Computed values

According to r2SCAN+U, PuK₃Cs₂O₆ (C2/m, #12) has an energy above the convex hull of 29 meV atom⁻¹ and a calculated density of 4.79 g/cm³. At the r2SCAN+rVV10 level, HgBa₂ (I4/mmm, #139) shows an energy above the convex hull of 0.0 meV atom⁻¹, an atomisation energy per atom of 2.17 eV/atom, a calculated density of 5.95 g/cm³ and a heat of formation with spin-orbit effects included of -0.472 eV/atom. At the r2SCAN+rVV10 level, C6H3Li2N3O7 (P21) shows an energy above the convex hull of 351 meV atom⁻¹, an atomisation energy per atom of 5.07 eV/atom and a calculated density of 1.89 g/cm³. At the r2SCAN+U level, PuSrLiCl₆ (P3̄1c, #163) shows an energy above the convex hull of 36 meV atom⁻¹ and a calculated density of 3.61 g/cm³. At the DFT-r2SCAN level, BaSCNCl (P2₁/m, #11) shows an energy above the convex hull of 80 meV atom⁻¹, an atomisation energy per atom of 5.05 eV/atom and a calculated density of 3.26 g/cm³. At the r2SCAN+rVV10 level, InSbS (C2/m, #12) shows an energy above the convex hull of 57 meV atom⁻¹, an atomisation energy per atom of 3.27 eV/atom, a calculated density of 5.05 g/cm³ and a heat of formation with spin-orbit effects included of -0.431 eV/atom. According to DFT-r2SCAN, Aurivillius-phase Ti₄Bi₄CaO₁₅ (Cmc2₁, #36) has an energy above the convex hull of 0.0 meV atom⁻¹, an atomisation energy per atom of 5.56 eV/atom, a calculated density of 7.19 g/cm³ and a heat of formation with spin-orbit effects included of -2.454 eV/atom. At the r2SCAN+rVV10 level, MnTlSbTe₃ (P2₁/m, #11) shows an energy above the convex hull of 15 meV atom⁻¹, an atomisation energy per atom of 3.02 eV/atom, a calculated density of 6.40 g/cm³ and a heat of formation with spin-orbit effects included of -0.307 eV/atom.